We ran SevenNet-l3i5 (machine-learned potential) on CoIr2Si4 (space group C2/m) and found that its lowest optical phonon at the zone centre (negative if imaginary) is 83.40 cm⁻¹.